DFT results

compound & symmetry & functional & mean Bader basin volume V_Bader of Y [Å3] & mean Bader basin volume V_Bader of Pd [Å3] & mean Bader basin volume V_Bader of Ag [Å3] \\
\hline
Y2PdAg3 & Pmm2 & DFT (r2SCAN) & 16.4 & 24.3 & 24.1 \\